{"compound": "Sn5Zn6Ca3", "space_group": "Pmmn, No. 59", "method": "DFT (r2SCAN)", "energy above hull [meV/atom]": 66, "cohesive energy [eV/atom]": 2.57, "states at Fermi level [per eV per atom]": 0.29, "unenhanced Sommerfeld coefficient [mJ/(mol K²)]": 9.7, "density [g/cm³]": 5.82, "formation energy with spin-orbit coupling [eV/atom]": -0.331}
{"compound": "Cu2TlK2Cl6", "space_group": "C2/m, No. 12", "method": "r²SCAN+U+rVV10", "energy above hull [meV/atom]": 95, "states at Fermi level [per eV per atom]": 0.50, "unenhanced Sommerfeld coefficient [mJ/(mol K²)]": 12.9, "density [g/cm³]": 3.32, "formation energy with spin-orbit coupling [eV/atom]": -1.268}
{"compound": "Al5Cu6", "space_group": "Cmmm, No. 65", "method": "DFT (r2SCAN)", "energy above hull [meV/atom]": 86, "cohesive energy [eV/atom]": 3.91, "states at Fermi level [per eV per atom]": 0.20, "unenhanced Sommerfeld coefficient [mJ/(mol K²)]": 5.2, "density [g/cm³]": 5.81}
{"compound": "AlInAg3", "space_group": "P21/c, No. 14", "method": "DFT (r2SCAN)", "energy above hull [meV/atom]": 72, "cohesive energy [eV/atom]": 2.91, "states at Fermi level [per eV per atom]": 0.29, "unenhanced Sommerfeld coefficient [mJ/(mol K²)]": 3.45, "density [g/cm³]": 8.60}
{"compound": "RuMnBaP2", "space_group": "I-4m2, No. 119", "method": "DFT (r2SCAN)", "energy above hull [meV/atom]": 109, "cohesive energy [eV/atom]": 4.62, "states at Fermi level [per eV per atom]": 0.42, "unenhanced Sommerfeld coefficient [mJ/(mol K²)]": 4.90, "density [g/cm³]": 5.99}
{"compound": "ThMn2Na3Se6", "space_group": "C2/m, No. 12", "method": "DFT (r2SCAN)", "energy above hull [meV/atom]": 39, "cohesive energy [eV/atom]": 3.91, "states at Fermi level [per eV per atom]": 0.32, "unenhanced Sommerfeld coefficient [mJ/(mol K²)]": 9.1, "density [g/cm³]": 5.11, "formation energy with spin-orbit coupling [eV/atom]": -1.346}
{"compound": "Al3AuPd2", "space_group": "P4/mmm, No. 123", "method": "DFT (r2SCAN)", "energy above hull [meV/atom]": 59, "cohesive energy [eV/atom]": 4.43, "states at Fermi level [per eV per atom]": 0.24, "unenhanced Sommerfeld coefficient [mJ/(mol K²)]": 3.42, "density [g/cm³]": 9.19, "formation energy with spin-orbit coupling [eV/atom]": -0.706}
{"compound": "ZnCuLa3", "space_group": "Cmcm, No. 63", "method": "DFT (r2SCAN)", "energy above hull [meV/atom]": 39, "cohesive energy [eV/atom]": 3.60, "states at Fermi level [per eV per atom]": 0.93, "unenhanced Sommerfeld coefficient [mJ/(mol K²)]": 10.90, "density [g/cm³]": 6.49}
{"compound": "In4RhLa", "space_group": "Pmma, No. 51", "method": "DFT (r2SCAN)", "energy above hull [meV/atom]": 28, "cohesive energy [eV/atom]": 3.76, "states at Fermi level [per eV per atom]": 0.30, "unenhanced Sommerfeld coefficient [mJ/(mol K²)]": 4.26, "density [g/cm³]": 8.26}
{"compound": "FeZn6", "space_group": "Fm-3m", "method": "DFT (r2SCAN)", "energy above hull [meV/atom]": 31, "cohesive energy [eV/atom]": 1.91, "states at Fermi level [per eV per atom]": 0.24, "unenhanced Sommerfeld coefficient [mJ/(mol K²)]": 3.92, "density [g/cm³]": 7.33}
{"compound": "GaAc2Si", "space_group": "P21/m, No. 11", "method": "DFT (r2SCAN)", "energy above hull [meV/atom]": 5, "cohesive energy [eV/atom]": 4.31, "states at Fermi level [per eV per atom]": 0.44, "unenhanced Sommerfeld coefficient [mJ/(mol K²)]": 4.12, "density [g/cm³]": 7.65, "formation energy with spin-orbit coupling [eV/atom]": -0.672}
{"compound": "CrHgCl3", "space_group": "R-3, No. 148", "method": "r²SCAN+U+rVV10", "energy above hull [meV/atom]": 78, "states at Fermi level [per eV per atom]": 0.16, "unenhanced Sommerfeld coefficient [mJ/(mol K²)]": 1.90, "density [g/cm³]": 4.47, "formation energy with spin-orbit coupling [eV/atom]": -1.048}
{"compound": "Pt2PdSr8", "space_group": "C2/m, No. 12", "method": "DFT (r2SCAN)", "energy above hull [meV/atom]": 29, "cohesive energy [eV/atom]": 3.22, "states at Fermi level [per eV per atom]": 0.51, "unenhanced Sommerfeld coefficient [mJ/(mol K²)]": 13.1, "density [g/cm³]": 4.52, "formation energy with spin-orbit coupling [eV/atom]": -0.487}
{"compound": "CoSc4", "space_group": "I4/m, No. 87", "method": "DFT (r2SCAN)", "energy above hull [meV/atom]": 6, "cohesive energy [eV/atom]": 4.28, "states at Fermi level [per eV per atom]": 0.58, "unenhanced Sommerfeld coefficient [mJ/(mol K²)]": 6.90, "density [g/cm³]": 3.73}
{"compound": "Zr3LaN4", "space_group": "P63/mmc, No. 194", "method": "DFT (r2SCAN)", "energy above hull [meV/atom]": 21, "cohesive energy [eV/atom]": 6.85, "states at Fermi level [per eV per atom]": 0.31, "unenhanced Sommerfeld coefficient [mJ/(mol K²)]": 5.76, "density [g/cm³]": 7.34}
{"compound": "Pt9IrFe2", "space_group": "P4/mmm, No. 123", "method": "DFT (r2SCAN)", "energy above hull [meV/atom]": 56, "cohesive energy [eV/atom]": 5.79, "states at Fermi level [per eV per atom]": 0.91, "unenhanced Sommerfeld coefficient [mJ/(mol K²)]": 25.7, "density [g/cm³]": 19.29, "formation energy with spin-orbit coupling [eV/atom]": -0.152}
{"compound": "Zr2HfMg", "space_group": "R-3m, No. 166", "method": "DFT (r2SCAN)", "energy above hull [meV/atom]": 82, "cohesive energy [eV/atom]": 4.81, "states at Fermi level [per eV per atom]": 1.05, "unenhanced Sommerfeld coefficient [mJ/(mol K²)]": 9.96, "density [g/cm³]": 6.92, "formation energy with spin-orbit coupling [eV/atom]": 0.054}
{"compound": "InCu4Pd15", "space_group": "P4/mmm, No. 123", "method": "DFT (r2SCAN)", "energy above hull [meV/atom]": 14, "cohesive energy [eV/atom]": 4.11, "states at Fermi level [per eV per atom]": 0.99, "unenhanced Sommerfeld coefficient [mJ/(mol K²)]": 46.8, "density [g/cm³]": 11.25}
{"compound": "Bi4Zr7", "space_group": "C2/m, No. 12", "method": "DFT (r2SCAN)", "energy above hull [meV/atom]": 9, "cohesive energy [eV/atom]": 4.88, "states at Fermi level [per eV per atom]": 0.56, "unenhanced Sommerfeld coefficient [mJ/(mol K²)]": 14.6, "density [g/cm³]": 9.16, "formation energy with spin-orbit coupling [eV/atom]": -0.394}
{"compound": "AlTi2HfN", "space_group": "P4/mmm, No. 123", "method": "DFT (r2SCAN)", "energy above hull [meV/atom]": 77, "cohesive energy [eV/atom]": 5.82, "states at Fermi level [per eV per atom]": 0.53, "unenhanced Sommerfeld coefficient [mJ/(mol K²)]": 6.30, "density [g/cm³]": 7.01, "formation energy with spin-orbit coupling [eV/atom]": -0.998}
{"compound": "ZnRuFe2C", "space_group": "P4/mmm, No. 123", "method": "DFT (r2SCAN)", "energy above hull [meV/atom]": 135, "cohesive energy [eV/atom]": 4.85, "states at Fermi level [per eV per atom]": 0.54, "unenhanced Sommerfeld coefficient [mJ/(mol K²)]": 6.30, "density [g/cm³]": 8.24}
{"compound": "Zr5Hf2Sc", "space_group": "I4/mmm, No. 139", "method": "DFT (r2SCAN)", "energy above hull [meV/atom]": 106, "cohesive energy [eV/atom]": 5.57, "states at Fermi level [per eV per atom]": 1.44, "unenhanced Sommerfeld coefficient [mJ/(mol K²)]": 27.12, "density [g/cm³]": 7.70, "formation energy with spin-orbit coupling [eV/atom]": 0.077}
{"compound": "Au5Ag6Mg", "space_group": "C2/m, No. 12", "method": "DFT (r2SCAN)", "energy above hull [meV/atom]": 36, "cohesive energy [eV/atom]": 3.14, "states at Fermi level [per eV per atom]": 0.28, "unenhanced Sommerfeld coefficient [mJ/(mol K²)]": 7.9, "density [g/cm³]": 13.21, "formation energy with spin-orbit coupling [eV/atom]": -0.141}
{"compound": "ZrRhGa2", "space_group": "Cmcm", "method": "DFT (r2SCAN)", "energy above hull [meV/atom]": 15, "cohesive energy [eV/atom]": 4.99, "states at Fermi level [per eV per atom]": 0.43, "unenhanced Sommerfeld coefficient [mJ/(mol K²)]": 4.04, "density [g/cm³]": 8.43}
{"compound": "GeNbTe4", "space_group": "Cmc21, No. 36", "method": "r²SCAN+rVV10", "energy above hull [meV/atom]": 57, "cohesive energy [eV/atom]": 3.76, "states at Fermi level [per eV per atom]": 0.51, "unenhanced Sommerfeld coefficient [mJ/(mol K²)]": 7.26, "density [g/cm³]": 6.64, "formation energy with spin-orbit coupling [eV/atom]": -0.278}
{"compound": "Ga2Rh2YLa", "space_group": "P-3m1, No. 164", "method": "DFT (r2SCAN)", "energy above hull [meV/atom]": 54, "cohesive energy [eV/atom]": 4.96, "states at Fermi level [per eV per atom]": 0.57, "unenhanced Sommerfeld coefficient [mJ/(mol K²)]": 8.04, "density [g/cm³]": 7.57}
{"compound": "YMg3Pd4", "space_group": "P4/mmm", "method": "DFT (r2SCAN)", "energy above hull [meV/atom]": 24, "cohesive energy [eV/atom]": 3.95, "states at Fermi level [per eV per atom]": 0.31, "unenhanced Sommerfeld coefficient [mJ/(mol K²)]": 5.92, "density [g/cm³]": 7.05}
{"compound": "PuCe2N2Te2", "space_group": "C2/m, No. 12", "method": "DFT (r2SCAN)", "energy above hull [meV/atom]": 3, "cohesive energy [eV/atom]": 5.35, "states at Fermi level [per eV per atom]": 0.52, "unenhanced Sommerfeld coefficient [mJ/(mol K²)]": 8.61, "density [g/cm³]": 7.92, "formation energy with spin-orbit coupling [eV/atom]": -1.748}
{"compound": "Mg6Ga8Al", "space_group": "R-3", "method": "DFT (r2SCAN)", "energy above hull [meV/atom]": 137, "cohesive energy [eV/atom]": 2.45, "states at Fermi level [per eV per atom]": 0.39, "unenhanced Sommerfeld coefficient [mJ/(mol K²)]": 13.8, "density [g/cm³]": 4.11}
{"compound": "Ga2Ba3Si3", "space_group": "Cmcm, No. 63", "method": "DFT (r2SCAN)", "energy above hull [meV/atom]": 102, "cohesive energy [eV/atom]": 3.67, "states at Fermi level [per eV per atom]": 0.27, "unenhanced Sommerfeld coefficient [mJ/(mol K²)]": 5.12, "density [g/cm³]": 4.76}
{"compound": "RhTaGe", "space_group": "Pnma, No. 62", "method": "DFT (r2SCAN)", "energy above hull [meV/atom]": 27, "cohesive energy [eV/atom]": 6.35, "states at Fermi level [per eV per atom]": 0.17, "unenhanced Sommerfeld coefficient [mJ/(mol K²)]": 1.20, "density [g/cm³]": 12.95, "formation energy with spin-orbit coupling [eV/atom]": -0.587}
{"compound": "Zn6AuZr2", "space_group": "P-3m1, No. 164", "method": "DFT (r2SCAN)", "energy above hull [meV/atom]": 60, "cohesive energy [eV/atom]": 2.91, "states at Fermi level [per eV per atom]": 0.53, "unenhanced Sommerfeld coefficient [mJ/(mol K²)]": 11.16, "density [g/cm³]": 8.73, "formation energy with spin-orbit coupling [eV/atom]": -0.297}